DFT results

Within HSE, LuAgTe2 (P-3m1) is found to have a cell volume V of 112.9 Å³ and a number of atoms in the cell of 4.
monoclinic Mo₂TaO₈ (No. 8) was studied in r2SCAN+U, where its volume of the conventional unit cell (Z = 2) equals 353.3 Å³.